Simulation summary

wurtzite magnesia
functional: DFT (r2SCAN)
highest phonon frequency ω_max: 732 cm^-1
highest Γ-point LO phonon wavenumber: 732 cm^-1
⟨ωph⟩: 407 cm^-1
ΘD from the first moment of the phonon DOS: 781 K
width of the largest phonon bandgap: 0 cm^-1
E_ZPE: 75.7 meV atom⁻¹
measured: MgO (Fm-3m): Debye temperature = 946 K (limit as T approaches 0 K); MgO (cubic, Fm-3m): zone-centre LO phonon = 725 cm⁻¹